monoclinic HfO2 (space group P21/c), Ba on Hf's site next to Sn on Hf's site; HSE (remark: some electrons of Ba_Hf–Sn_Hf(-4) may be the host's own; the host may rearrange around Ba_Hf–Sn_Hf(-4)); binding energy (positive if they attract) (Ba_Hf(-2) + Sn_Hf(-2) → Ba_Hf–Sn_Hf(-4)) -0.48 eV